DFT results

Within r2SCAN, the Ba-Ir-Pt-Ag compound Ba₈IrPt₂Ag (space group P2/m) is found to have an electrons per atom (filled shells, Ba 5p) of 6.0, a band centre from the Fermi level (filled shells, Ba 5p) of -14.11 eV, an electrons per atom (filled shells, Ir 5d) of 8.9, a band centre from the Fermi level (filled shells, Ir 5d) of -1.72 eV, an electrons per atom (filled shells, Pt 5d) of 9.5 and a band centre from the Fermi level (filled shells, Pt 5d) of -2.85 eV. Within r2SCAN, Sc2Zr3In3 (space group Pmmm) is found to have an electrons per atom (filled shells, Sc 3d) of 1.8, a band centre from the Fermi level (filled shells, Sc 3d) of -1.35 eV, an electrons per atom (filled shells, Zr 4d) of 3.2, a band centre from the Fermi level (filled shells, Zr 4d) of -1.35 eV, an electrons per atom (filled shells, In 5s) of 1.1 and a band centre from the Fermi level (filled shells, In 5s) of -6.06 eV. the Y-Au-Ga compound Y₂AuGa₈ (space group P4/mmm) was studied in r2SCAN, where its electrons per atom (filled shells, Y 4d) equals 2.4, its band centre from the Fermi level (filled shells, Y 4d) equals -2.97 eV, its electrons per atom (filled shells, Au 5d) equals 9.4, its band centre from the Fermi level (filled shells, Au 5d) equals -6.33 eV, its electrons per atom (filled shells, Ga 4s) equals 1.1 and its band centre from the Fermi level (filled shells, Ga 4s) equals -6.35 eV. NaIn(BF₄)₂ (space group P-3) was studied in r2SCAN, where its electrons per atom (filled shells, In 5s) equals 1.9, its band centre from the valence band top (filled shells, In 5s) equals -0.54 eV, its electrons per atom (filled shells, In 5p) equals 0.3, its band centre from the valence band top (filled shells, In 5p) equals -4.19 eV, its electrons per atom (filled shells, B 2p) equals 0.8 and its band centre from the valence band top (filled shells, B 2p) equals -6.47 eV. Within r2SCAN, the Ba-Zn-Ga-Sn compound Ba₂ZnGa₃Sn₄ (space group P-4m2) is found to have an electrons per atom (filled shells, Ba 5p) of 6.0, a band centre from the Fermi level (filled shells, Ba 5p) of -14.36 eV, an electrons per atom (filled shells, Zn 3d) of 10, a band centre from the Fermi level (filled shells, Zn 3d) of -7.62 eV, an electrons per atom (filled shells, Ga 4s) of 1.3 and a band centre from the Fermi level (filled shells, Ga 4s) of -6.62 eV. Au5In4Ge (space group P1) was studied in r2SCAN, where its electrons per atom (filled shells, Ge 4s) equals 1.7, its band centre from the Fermi level (filled shells, Ge 4s) equals -8.26 eV, its electrons per atom (filled shells, Ge 4p) equals 2.7 and its band centre from the Fermi level (filled shells, Ge 4p) equals -3.71 eV. Within r2SCAN, the platinum copper silicide Pt₅Cu₂Si (space group Pbam) is found to have an electrons per atom (filled shells, Pt 5d) of 9.1, a band centre from the Fermi level (filled shells, Pt 5d) of -3.45 eV, an electrons per atom (filled shells, Cu 3d) of 9.7, a band centre from the Fermi level (filled shells, Cu 3d) of -2.34 eV, an electrons per atom (filled shells, Si 3p) of 2.7 and a band centre from the Fermi level (filled shells, Si 3p) of -5.53 eV. Within r2SCAN, Hf6MnIr5 (space group Immm) is found to have an electrons per atom (filled shells, Hf 5d) of 3.0, a band centre from the Fermi level (filled shells, Hf 5d) of -3.43 eV, an electrons per atom (filled shells, Mn 3d) of 6.0, a band centre from the Fermi level (filled shells, Mn 3d) of -1.51 eV, an electrons per atom (filled shells, Ir 5d) of 8.0 and a band centre from the Fermi level (filled shells, Ir 5d) of -3.61 eV. the barium aluminum tantalum oxide BaAlTaO₅ (space group C2/c) was studied in r2SCAN, where its electrons per atom (filled shells, O 2p) equals 5.1 and its band centre from the valence band top (filled shells, O 2p) equals -2.03 eV. Within r2SCAN, Sr3Pd16O32 (space group P-1) is found to have an electrons per atom (filled shells, Pd 4d) of 8.0, a band centre from the Fermi level (filled shells, Pd 4d) of -4.57 eV, an electrons per atom (filled shells, O 2p) of 4.9 and a band centre from the Fermi level (filled shells, O 2p) of -4.60 eV. K2La2PaS6 (space group C2/m) was studied in r²SCAN+rVV10, where its electrons per atom (filled shells, Pa 5f) equals 1.8, its band centre from the valence band top (filled shells, Pa 5f) equals -1.29 eV, its electrons per atom (filled shells, S 3p) equals 4.7 and its band centre from the valence band top (filled shells, S 3p) equals -3.34 eV. Within r²SCAN+rVV10, the rubidium potassium actinium iodide RbK₂AcI₆ (space group R3) is found to have an electrons per atom (filled shells, Rb 4p) of 6.0, a band centre from the valence band top (filled shells, Rb 4p) of -9.46 eV, an electrons per atom (filled shells, K 3p) of 6.0, a band centre from the valence band top (filled shells, K 3p) of -12.31 eV, an electrons per atom (filled shells, Ac 6d) of 1.7 and an electrons per atom (filled shells, Ac 5f) of 0.5. Within r²SCAN+U, LiFeGe2O6 (space group C2/c) is found to have an electrons per atom (filled shells, Fe 3d) of 5.6, a band centre from the valence band top (filled shells, Fe 3d) of -5.54 eV, an electrons per atom (filled shells, Ge 4s) of 0.5, a band centre from the valence band top (filled shells, Ge 4s) of -7.51 eV, an electrons per atom (filled shells, Ge 4p) of 1.0 and a band centre from the valence band top (filled shells, Ge 4p) of -4.38 eV. Within r2SCAN, the strontium germanide Sr₃Ge₅ (space group Cmcm) is found to have an electrons per atom (filled shells, Ge 4s) of 1.6, a band centre from the Fermi level (filled shells, Ge 4s) of -8.21 eV, an electrons per atom (filled shells, Ge 4p) of 3.1 and a band centre from the Fermi level (filled shells, Ge 4p) of -2.80 eV. Within r2SCAN, the Ca-La-Pt-Au compound CaLaPtAu (space group F-43m) is found to have an electrons per atom (filled shells, Au 5d) of 9.7 and a band centre from the Fermi level (filled shells, Au 5d) of -4.97 eV. the Sr-Pd-Zn-Al compound Sr₂Pd₃Zn₄Al (space group P-4m2) was studied in r2SCAN, where its electrons per atom (filled shells, Pd 4d) equals 9.6, its band centre from the Fermi level (filled shells, Pd 4d) equals -3.02 eV, its electrons per atom (filled shells, Zn 3d) equals 10, its band centre from the Fermi level (filled shells, Zn 3d) equals -7.32 eV, its electrons per atom (filled shells, Al 3p) equals 2.9 and its band centre from the Fermi level (filled shells, Al 3p) equals -2.55 eV. the lithium iron aluminum hydride LiFeAlH₆ (space group P6₃) was studied in r2SCAN, where its electrons per atom (filled shells, Fe 3d) equals 7.2, its band centre from the valence band top (filled shells, Fe 3d) equals -0.98 eV, its electrons per atom (filled shells, Al 3p) equals 1.8, its band centre from the valence band top (filled shells, Al 3p) equals -4.55 eV, its electrons per atom (filled shells, H 1s) equals 1.2 and its band centre from the valence band top (filled shells, H 1s) equals -4.23 eV. the Mg-Rh-Pd compound Mg₅RhPd₆ (space group Immm) was studied in r2SCAN, where its electrons per atom (filled shells, Rh 4d) equals 8.6, its band centre from the Fermi level (filled shells, Rh 4d) equals -1.56 eV, its electrons per atom (filled shells, Pd 4d) equals 9.6 and its band centre from the Fermi level (filled shells, Pd 4d) equals -2.98 eV. Within r²SCAN+rVV10, Ta(O₂)F₅ (space group Imm2) is found to have an electrons per atom (filled shells, Ta 5d) of 2.0, a band centre from the valence band top (filled shells, Ta 5d) of -5.98 eV, an electrons per atom (filled shells, O 2p) of 3.7, a band centre from the valence band top (filled shells, O 2p) of -4.46 eV, an electrons per atom (filled shells, F 2p) of 5.5 and a band centre from the valence band top (filled shells, F 2p) of -4.65 eV. Within r²SCAN+rVV10, C₂H₁₂Br₄HgN₆ (space group C2/c) is found to have an electrons per atom (filled shells, Hg 5d) of 10, a band centre from the valence band top (filled shells, Hg 5d) of -5.28 eV, an electrons per atom (filled shells, C 2p) of 1.8, a band centre from the valence band top (filled shells, C 2p) of -6.65 eV, an electrons per atom (filled shells, N 2p) of 4.2 and a band centre from the valence band top (filled shells, N 2p) of -5.49 eV. Tl₂AcSbTe₄ (space group P2/m) was studied in r²SCAN+rVV10, where its electrons per atom (filled shells, Tl 6s) equals 1.9, its band centre from the valence band top (filled shells, Tl 6s) equals -5.11 eV, its electrons per atom (filled shells, Tl 6p) equals 1.1, its electrons per atom (filled shells, Ac 6d) equals 1.9, its electrons per atom (filled shells, Ac 5f) equals 0.4 and its band centre from the valence band top (filled shells, Ac 5f) equals -3.41 eV. the cerium platinum chloride CePtCl₆ (space group C2/m) was studied in r²SCAN+rVV10, where its electrons per atom (filled shells, Ce 5d) equals 1.9, its electrons per atom (filled shells, Ce 4f) equals 1.0, its band centre from the valence band top (filled shells, Ce 4f) equals -1.43 eV, its electrons per atom (filled shells, Pt 5d) equals 8.5, its band centre from the valence band top (filled shells, Pt 5d) equals -1.84 eV and its electrons per atom (filled shells, Cl 3p) equals 5.3. Within r2SCAN, Y₃P₂S (space group P-3m1) is found to have an electrons per atom (filled shells, Y 4d) of 2.0, an electrons per atom (filled shells, P 3p) of 4.0, a band centre from the Fermi level (filled shells, P 3p) of -3.18 eV, an electrons per atom (filled shells, S 3p) of 4.7 and a band centre from the Fermi level (filled shells, S 3p) of -5.12 eV. Within r2SCAN, NaTl(BF₄)₂ (space group P-3) is found to have an electrons per atom (filled shells, F 2p) of 5.5 and a band centre from the valence band top (filled shells, F 2p) of -2.94 eV. the Fe-Ni-Ir compound Fe₆Ni₅Ir (space group Cmmm) was studied in r2SCAN, where its electrons per atom (filled shells, Fe 3d) equals 6.7, its band centre from the Fermi level (filled shells, Fe 3d) equals -3.04 eV, its electrons per atom (filled shells, Ni 3d) equals 8.8, its band centre from the Fermi level (filled shells, Ni 3d) equals -2.29 eV, its electrons per atom (filled shells, Ir 5d) equals 8.2 and its band centre from the Fermi level (filled shells, Ir 5d) equals -3.20 eV. the La-Au-Zn compound La₄AuZn (space group Pnma) was studied in r2SCAN, where its electrons per atom (filled shells, Zn 3d) equals 9.9 and its band centre from the Fermi level (filled shells, Zn 3d) equals -7.10 eV. Within r2SCAN, MoO(P₂O₇) (space group P2₁/c) is found to have an electrons per atom (filled shells, Mo 4d) of 3.4, a band centre from the valence band top (filled shells, Mo 4d) of -4.75 eV, an electrons per atom (filled shells, P 3p) of 1.1, a band centre from the valence band top (filled shells, P 3p) of -5.41 eV, an electrons per atom (filled shells, O 2p) of 4.9 and a band centre from the valence band top (filled shells, O 2p) of -3.04 eV. CsRu(PO₄)₂ (space group P-3) was studied in r2SCAN, where its electrons per atom (filled shells, O 2p) equals 5.0 and its band centre from the valence band top (filled shells, O 2p) equals -3.27 eV. Within r²SCAN+rVV10, InTi3Se6 (space group R-3) is found to have an electrons per atom (filled shells, In 5s) of 1.8, a band centre from the Fermi level (filled shells, In 5s) of -3.54 eV, an electrons per atom (filled shells, In 5p) of 1.0, an electrons per atom (filled shells, Ti 3d) of 2.7, a band centre from the Fermi level (filled shells, Ti 3d) of -3.03 eV and an electrons per atom (filled shells, Se 4p) of 4.5. Within r2SCAN, the lanthanum magnesium platinum silicide LaMg₂PtSi (space group I4mm) is found to have an electrons per atom (filled shells, La 5d) of 2.2, a band centre from the Fermi level (filled shells, La 5d) of -2.37 eV, an electrons per atom (filled shells, La 4f) of 0.2, a band centre from the Fermi level (filled shells, La 4f) of -1.70 eV, an electrons per atom (filled shells, Pt 5d) of 9.2 and a band centre from the Fermi level (filled shells, Pt 5d) of -3.33 eV. MgCuAuGa (space group F-43m) was studied in r2SCAN, where its electrons per atom (filled shells, Cu 3d) equals 9.8, its band centre from the Fermi level (filled shells, Cu 3d) equals -3.38 eV, its electrons per atom (filled shells, Au 5d) equals 9.7, its band centre from the Fermi level (filled shells, Au 5d) equals -5.73 eV, its electrons per atom (filled shells, Ga 4s) equals 1.5 and its band centre from the Fermi level (filled shells, Ga 4s) equals -7.08 eV. the barium titanium palladium arsenide BaTiPdAs₂ (space group I-4m2) was studied in r2SCAN, where its electrons per atom (filled shells, As 4s) equals 1.7, its band centre from the valence band top (filled shells, As 4s) equals -11.30 eV, its electrons per atom (filled shells, As 4p) equals 4.2 and its band centre from the valence band top (filled shells, As 4p) equals -3.27 eV.